r2SCAN predicts that the Ni-Rh-Ga compound NiRh3Ga (Cmcm) has a magnetic moment of 0.25 μB per atom.
LDA predicts that the Ta-Co-Ti compound TaCo6Ti5 (Cmmm) (external pressure of 20 GPa) has a magnetic moment of 0.00 μB per atom.
r2SCAN+U gives K2Mn2(P2O7)F2 (Pbcn) a magnetic moment of 0.00 μB per atom.
r2SCAN+rVV10 predicts that Mg4Te3Se (I-42m) has a magnetic moment of 0.00 μB per atom.
PBEsol+SOC gives BaMnAs (barium manganese arsenide) (P4/nmm) (in the BaMnP lattice) a magnetic moment of 0.59 μB per atom.
r2SCAN+rVV10 gives Mg3 S1 Se2 (C2) a magnetic moment of 0.00 μB per atom.
r2SCAN+U gives Cr1 H1 O2 (Pmn2_1) a magnetic moment of 0.00 μB per atom.
r2SCAN gives Li2CeSbSe4 (I-4m2) a magnetic moment of 0.00 μB per atom.
r2SCAN gives the Sr-Co-Pd-Ga compound Sr2CoPd3Ga4 (P-4m2) (remark: doubtful: it relaxed to a cell whose proportions differ from the given one's by over 8%) a magnetic moment of 0.16 μB per atom.
r2SCAN gives Na3Mn2CrSe6 (sodium manganese chromium selenide) (C2/m) a magnetic moment of 0.92 μB per atom.
LDA gives MgMnSi (magnesium manganese silicide) (P4/nmm) (-1.2% uniaxial deformation along [001]) a magnetic moment of 0.60 μB per atom.
r2SCANh predicts that Ca2ScTaO6 (P21/c) has a magnetic moment of 0.00 μB per atom.
r2SCAN predicts that ScPd5P (scandium palladium phosphide) (P4/mmm) has a magnetic moment of 0.00 μB per atom.
LDA gives Yb2Ti2O7 (Fd-3m) a magnetic moment of 0.18 μB per atom.
r2SCAN predicts that Ca6Zn2N (P21/c) has a magnetic moment of 0.05 μB per atom.
r2SCAN+rVV10 predicts that CuNi4Se5 (copper nickel selenide) (I4/mmm) has a magnetic moment of 0.00 μB per atom.